Simulation summary

With rVV10, we obtain for GeTe2 (space group No. 139) (remark: without LO-TO splitting) a top zone-centre optical mode of 162 cm⁻¹.